At the r2SCAN level, K2SrPbF8 (P2/m) shows a mean K Bader volume of 18.6 Å^3, a mean Sr Bader volume of 17.1 Å^3, a mean Pb Bader volume of 12.8 Å^3 and a mean F Bader volume of 15.4 Å^3.

According to r²SCAN+rVV10, K4AsBr (I41/amd, no. 141) has a mean K Bader volume of 26.6 Å^3, a mean As Bader volume of 70.8 Å^3 and a mean Br Bader volume of 53.0 Å^3.